Simulation summary

Crystal, Space group, Theory, Result
magnesium germanide (Mg2Ge), P-62m, vdW-DF2, unit cell volume 191.5 Å³; number of atoms in the cell 9
WSSe, P-3m1, r2SCAN+rVV10, unit cell volume (Z = 2) 116.0 Å³; volume per atom 19.34 Å³
1T-platinum diselenide, -, r2SCAN+D4, unit cell volume (3 atoms) 64.68 Å³
Ga2Al3InPAs5, Cm, GFN1-xTB (tight binding), unit cell volume 547.3 Å³; number of atoms in the cell 24; volume per atom 22.80 Å³
SnRb4GeSe6, P1, r2SCAN+rVV10, unit cell volume (12 atoms) 415.3 Å³
tungsten manganese iron boride (WMn2Fe2B5), I41/a, r2SCAN meta-GGA, unit cell volume 710.4 Å³; number of atoms in the cell 80
NiSnSb2S6, P-3m1, r2SCAN+rVV10, unit cell volume (10 atoms) 217.1 Å³
W-Pt-Hg compound WPtHg, P4/nmm, r2SCAN meta-GGA, unit cell volume 105.7 Å³; number of formula units Z 2; volume per atom 17.61 Å³